Computed values

* CdSnAsP (space group I212121), Ni on Sn's site, in the growth that favours it most: r2SCAN+rVV10 with HSE06 band edges ΔHf (EF = E_VBM + Eg/2) 2.18 eV
* orthorhombic Ga4Co6FeMn (space group Cmmm), 1/1 SL: DFT (LDA) total magnetic moment per atom 0.8 μ_B/atom
* C11H19ClNNbOSi (space group P-1): r2SCAN+rVV10 chlorine 3p occupation number per atom 5.5, occupied Cl 3p band center relative to the valence band maximum -2.43 eV
* VPt2Al4 (space group R-3m): DFT (r2SCAN) magnetisation μ0M 0.27 T, P(EF) 33 %
* orthorhombic Al2PAs (space group Pmn2_1), +2.4% strain applied along the [010] axis: vdW-DF-cx electron effective mass 0.32 m₀
* trigonal PuPbLiBr6 (space group P-31c): r2SCAN+rVV10 shifted to the HSE06 gap long-wavelength refractive index 1.90, ε∞ 3.60, refractive index at 589 nm 1.94, Δn (long-wavelength limit) 0.021, Δn(589 nm) 0.022, Abbe number 31
* cubic IrSb3 (space group Im-3): DFT (r2SCAN) frequency-pressure slope of the highest phonon mode 3.9 cm-1/GPa, Grüneisen parameter of the highest-frequency mode 2.03, minimum mode Grüneisen parameter γ_min (ω ≥ 50 cm-1) -0.1, bulk modulus 108 GPa [expt.: bulk modulus 105 GPa (skutterudite)]
* Ag2PO3F (space group C2/c), F vacancy: hybrid DFT (HSE06) (+/0) donor level above the valence band 1.72 eV, (+/0) donor level below the conduction band 0.96 eV, (0/-) acceptor level above the valence band 1.73 eV, (0/-) acceptor level below the conduction band 0.95 eV
* rhombohedral Zn3CuMg2 (space group R-3m): DFT (r2SCAN) density of states at the Fermi level 0.22 per eV per atom
* tetragonal Ti2Sm2O5S2 (space group I4/mmm): DFT (r2SCAN) Ti-site Vzz 2.65 ×10²¹ V/m², asymmetry parameter η of the Ti EFG tensor 0.00, absolute value of eQV_zz/h at the titanium nucleus 15.8 MHz, max. NQR freq. (Ti) 3.39 MHz, S-site Vzz 1.17 ×10²¹ V/m², asymmetry parameter η of the S EFG tensor 0.00
* monoclinic CaSrTeO5 (space group Cm): MS1 electron effective mass 0.62 m₀
* monoclinic Ni3Zn10O16 (space group C2/m), temperature: 450: Boltzmann equation in r2SCAN+U orientation-averaged phonon thermal conductivity at T = 450 K from r²SCAN+U Boltzmann transport calculations 1.67 W m-1 K-1, κ_lat along the lowest-conductivity axis (T = 450 K, BTE, r²SCAN+U) 1.39 W m-1 K-1, lattice thermal conductivity anisotropy κ_max/κ_min at 450 K (r2SCAN+U, BTE) 1.45, mean fractional linewidth ⟨Γ/ω⟩ at T = 450 K from the r2SCAN+U phonon Boltzmann equation 6.48 %, off-diagonal share of the phonon thermal conductivity at 450 K in an r2SCAN+U BTE calculation 53.08 %